First-principles data

C<sub>26</sub>H<sub>8</sub>I<sub>2</sub>F<sub>14</sub>N<sub>2</sub>O<sub>4</sub> (space group P-1) by LDA → cell volume V (56 atoms) 611.3 Å³, volume per atom 10.92 Å³
C<sub>14</sub>H<sub>14</sub>N<sub>4</sub>O<sub>4</sub> (space group P-1) by HSE06+D3 → volume of the conventional unit cell 340.1 Å³, number of formula units Z 1, volume per atom 9.449 Å³
Sc<sub>2</sub>ZnGeN<sub>4</sub> (space group I-4) by r²SCAN → volume of the conventional unit cell (Z = 2) 205.6 Å³
PrZn<sub>3</sub>WN<sub>5</sub> (space group P2<sub>1</sub>3) by r²SCAN → cell volume 659.2 Å³, number of formula units Z 4, volume per atom 16.48 Å³
Ta<sub>4</sub>GaB (space group P4/mcc) by GGA-PBEsol → cell volume (12 atoms) 180.3 Å³
In<sub>4</sub>P<sub>3</sub>N (space group P-43m) by GGA-PBE → cell volume V 187.7 Å³, number of formula units Z 1, volume per atom 23.46 Å³
gamma-C2S (space group Pnma) by r2SCAN+U → unit cell volume 383.9 Å³, number of atoms in the cell 28
AsSb<sub>2</sub>P<sub>3</sub> (space group Cm) by rev-vdW-DF2 → unit-cell volume (Z = 2) 291.6 Å³
C26H39Cl2DyN2O4 (space group C2, No. 5) by r2SCAN+rVV10 → conventional cell volume (148 atoms) 1317 Å³
VAs<sub>2</sub> (vanadium diarsenide) (space group I4/mcm) by r²SCAN → volume of the unit cell (12 atoms) 195.2 Å³
Ba2AuSb (space group R-3m) by PET-MAD-S 1.6+D3(BJ) (machine-learned potential) → unit-cell volume (hexagonal axes) 411.7 Å³, number of atoms in the cell 12, volume per atom 34.31 Å³
Sr<sub>2</sub>TaSnO<sub>6</sub> (space group P4/mmm) by SevenNet-0 (machine-learned potential) → conventional cell volume 139.1 Å³, number of atoms in the cell 10, volume per atom 13.91 Å³
RbCrF<sub>6</sub> (space group R-3) by r2SCAN+rVV10 → unit cell volume (hexagonal axes, 24 atoms) 341.0 Å³, volume per atom 14.21 Å³
UTa<sub>2</sub>B<sub>6</sub> (space group P6/mmm) by r²SCAN → cell volume 88.11 Å³, number of atoms in the cell 9
HfPt<sub>7</sub> (space group Fm-3m) by MACE-MPA-0 (machine-learned potential) → volume of the conventional unit cell 516.4 Å³, number of atoms in the cell 32
wurtzite CdS (space group P63mc) by r2SCAN+rVV10 → unit-cell volume (4 atoms) 100.2 Å³
ferroelectric orthorhombic zirconium oxide by MACE-MPA-0 (machine-learned potential) → unit cell volume (Z = 4) 141.8 Å³, volume per atom 11.82 Å³
Pt2Se3Te (space group P2/m) by rVV10 → unit cell volume (12 atoms) 276.1 Å³, volume per atom 23.01 Å³
Ag<sub>3</sub>ScAl<sub>2</sub>O<sub>6</sub> (space group C2/m) by BEEF-vdW → volume of the conventional unit cell (Z = 2) 297.9 Å³
MoW<sub>2</sub>Mn<sub>6</sub>Si<sub>3</sub> (space group C2/m) by r²SCAN → unit-cell volume 285.9 Å³, number of formula units Z 2
KCo<sub>2</sub>In<sub>9</sub> (space group P6/mmm) by r²SCAN → unit-cell volume (Z = 1) 280.7 Å³
In<sub>3</sub>AlP<sub>4</sub> (space group R-3m) by r²SCAN → unit cell volume (hexagonal axes) 469.5 Å³, number of atoms in the cell 24, volume per atom 19.56 Å³
Sb<sub>2</sub>Po<sub>2</sub>Se (space group R-3m) by r2SCAN+D4 → cell volume V (hexagonal axes) 486.3 Å³, number of formula units Z 3
Ca<sub>2</sub>RuRhO<sub>6</sub> (space group C2/m) by GGA-PBEsol → unit cell volume (Z = 2) 218.2 Å³